Calculated properties

N4 O2 Ti1 Zr3 (space group Amm2, no. 38) by DFT (r2SCAN) → mean distance from Ti to its 5 nearest neighbours 2.006 Å